1. orthorhombic BaYCuSeS₂ (#63): r2SCAN occupied Se 4p band center relative to the valence band maximum -2.96 eV, sulfur 3p occupation number per atom 5.0, occupied S 3p band center relative to the valence band maximum -2.75 eV
2. tetragonal Hf₂RePt (#123): optB88-vdW K0 196 GPa
3. rhombohedral VW₄S₉Te (#160): rev-vdW-DF2 net spin moment 0.0 μB per atom
4. rhombohedral LiIrBi₂O₆ (#146), neutral oxygen self-interstitial, 30-atom cell, from the pure elements: r2SCAN formation enthalpy 1.2 eV